First-principles data

## FePdPt₂O₆ (space group Cmmm, orthorhombic)
r2SCAN+U results
averaged Fe self-IFC: 104 N/m
averaged Pd self-IFC: 403 N/m
averaged Pt self-IFC: 661 N/m
averaged O self-IFC: 278 N/m

## (Ba₀.₁₀₇Sr₀.₈₉₃)₂In₂O₅ (space group Ima2, orthorhombic), random solid solution
HSE06 results
calculated band gap with SOC: 2.30 eV
calculated min. direct gap: 2.30 eV
calculated bowing constant of the band gap: -0.12 eV

## KUCl₄ (space group C2/c, monoclinic)
r2SCAN+U results
volume magnetization μ0M: 0.19 T

## RbLiHfSe3 (space group P21/m)
r2SCAN + SOC results
magnitude of the valence-band spin splitting: 0.00 meV
linear-in-k valence-band spin-splitting parameter: 0.00 eV Å
spin-splitting energy ΔE (CB): 0.00 meV
spin-splitting coefficient α for conduction electrons: 0.00 eV Å

## AuGaO₂ (space group R3̄m, rhombohedral)
r²SCAN results
ΔE (chalcopyrite − this phase): 349 meV atom⁻¹

## Co₅Si(1 1 0) slab (space group P4/mmm, tetragonal), slab thickness = 9.1 Å
HSE06 results
remark: doubtful: the cells may be in different spin or electronic states, so their differences needn't come from the stated change
magnetic moment: 1.4 Bohr magnetons per atom

## Rb₃KAg₂As₂ (space group Pm, monoclinic)
r2SCAN+rVV10 results
⟨V_Bader⟩(Rb): 29.0 Å³
⟨V_Bader⟩(K): 23.5 Å³
⟨V_Bader⟩(Ag): 30.3 Å³
⟨V_Bader⟩(As): 39.7 Å³

## LaRhIrGa₂ (space group P4/nmm, tetragonal)
r²SCAN results
reflectance at a wavelength of 450 nm: 54 %
reflectance at a wavelength of 550 nm: 55 %
reflectance at a wavelength of 633 nm: 51 %
reflectance at a wavelength of 650 nm: 51 %

## Ac2CdMnO6 (space group C2/m)
r2SCAN+U shifted to the HSE06 gap results
photon energy at which the direct absorption coefficient reaches 1 μm⁻¹: 3.45 eV
calculated absorption threshold measured from the band-gap energy: 0.17 eV
photon energy at which the direct absorption coefficient reaches 10 μm⁻¹: 3.65 eV
direct-transition absorption coefficient α(589 nm): 0.00 per μm
ideal solar cell efficiency for a 0.5 μm thick absorber with direct absorption only: 1.4 %

## NaTl(SO₄)₂ (space group C2/m, monoclinic)
r2SCAN + SOC results
r2SCAN band gap with spin-orbit coupling: 2.59 eV

## BaRhTaO₆ (space group P312, trigonal)
HSE06 results
calculated band gap: 1.4 eV

## CuScGeSe₃ (space group Cmcm, orthorhombic)
r²SCAN results
⟨V_Bader⟩(Cu): 12.5 Å³
⟨V_Bader⟩(Sc): 10.7 Å³
⟨V_Bader⟩(Ge): 21.0 Å³
⟨V_Bader⟩(Se): 29.1 Å³